Calculations on the (110) surface of Cd2SnSiAs4 (space group I-4) (ending in CdSiAs2 over As, from the bulk band edges) with HSE yield a conduction band minimum below the vacuum level of 4.48 eV.